orthorhombic ZnInSb [#62]; r2SCAN+rVV10; absorptance averaged over the solar spectrum in the opaque limit 32 %; daylight transmittance of a 10 nm film 6 %; width of the hyperbolic frequency range 0.00 eV; ⟨ε2^inter⟩ (800–2500 nm) 46